| formula | space group | theory | net magnetization [μB per atom] |
|---|---|---|---|
| TiV5Mn6 | Cmmm | r²SCAN | 0.17 |
| Ti-Rh-Ir compound Ti₅Rh₄Ir | P4/mmm | r²SCAN | 0.10 |
| Sc-Mg-Al compound Sc₃Mg₂Al | P4/mmm | r²SCAN | 0.09 |
| Th₂Pa₂SnN₄Te | P4/mmm | r²SCAN | 0.00 |
| K₅Np₃O₁₂ (potassium neptunium oxide) | P-62m | r²SCAN | 0.10 |
| CaUSi₂O₇ | C2 | r2SCAN+U | 0.18 |
| NaAgI₂ (sodium silver iodide) | R-3m | r²SCAN | 0.00 |
| EuPdF₆ (europium palladium fluoride) | R-3 | r²SCAN | 0.88 |
| Ni4S | P-421c | r²SCAN | 0.00 |
| LiMnC2O6 | R-3 | PBEsol+SOC | 0.40 |
| Cu4ZnAl | C2/m | r²SCAN | 0.00 |
| NaW₂Si₅P₇ | P2/m | r²SCAN | 0.00 |